Task: estimate the rVV10 result for Br<sub>2</sub>Cl<sub>2</sub>MoO in P1, triclinic.
Answer: unit cell volume 146.4 Å³, number of formula units Z 1 and volume per atom 24.40 Å³

Q: What does r2SCAN give for AgAl<sub>3</sub>Cd<sub>4</sub> in P4/mmm, tetragonal?
A: The unit cell volume (8 atoms) is 153.8 Å³.

Q: What does PBEsol give for O<sub>5</sub>Sr<sub>4</sub>Zn in I4, tetragonal?
A: The unit cell volume (Z = 2) is 312.9 Å³ and the volume per atom is 15.64 Å³.

Task: estimate the r2SCAN result for AlBiGaLiMgPb in P4/mmm, tetragonal.
Answer: unit cell volume 282.2 Å³ and number of atoms in the cell 12

Q: What does PBEsol give for Ca<sub>2</sub>Cl<sub>2</sub>FeO<sub>2</sub> in I4/mmm, tetragonal?
A: The unit cell volume is 219.4 Å³ and the number of atoms in the cell is 14.

Q: What does MACE-MPA-0 (machine-learned potential) give for GaN<sub>3</sub>Sc<sub>2</sub> in P-3m1, trigonal?
A: The unit cell volume (Z = 1) is 65.15 Å³ and the volume per atom is 10.86 Å³.

Task: estimate the r2SCAN result for Ag<sub>5</sub>F<sub>12</sub>H<sub>2</sub> in C2/m, monoclinic.
Answer: unit cell volume 491.7 Å³ and number of formula units Z 2

Task: estimate the PBE result for BiIS in Pnma, orthorhombic.
Answer: unit cell volume (12 atoms) 421.0 Å³

Task: estimate the PET-MAD-S 1.6 (machine-learned potential) result for CrB-type GeY in Cmcm, orthorhombic.
Answer: unit cell volume (8 atoms) 182.9 Å³ and volume per atom 22.86 Å³

Q: What does r2SCAN give for SrCu3Al2 in Cmcm?
A: The unit cell volume is 429.1 Å³, the number of formula units Z is 4 and the volume per atom is 17.88 Å³.

Task: estimate the r2SCAN result for CHfScSn in P-6m2, hexagonal.
Answer: unit cell volume 141.8 Å³ and number of atoms in the cell 8

Q: What does MACE-MPA-0 (machine-learned potential) give for S<sub>3</sub>SeTe<sub>3</sub>Y<sub>4</sub> in C2, monoclinic?
A: The unit cell volume is 628.3 Å³ and the number of formula units Z is 2.

Q: What does PBEsol give for BaNiZnGe2 in F222?
A: The unit cell volume (Z = 4) is 392.2 Å³.

Task: estimate the r2SCAN result for La<sub>3</sub>Ni<sub>4</sub>Sm in Pmm2, orthorhombic.
Answer: unit cell volume (8 atoms) 177.9 Å³ and volume per atom 22.24 Å³

Task: estimate the r2SCAN result for Ba<sub>2</sub>F<sub>12</sub>SrZn<sub>3</sub> in R-3m, rhombohedral.
Answer: unit cell volume (hexagonal axes, Z = 3) 784.6 Å³ and volume per atom 14.53 Å³

Task: estimate the PBEsol result for NaTl-type LiCd in Fd-3m.
Answer: unit cell volume 285.1 Å³ and number of atoms in the cell 16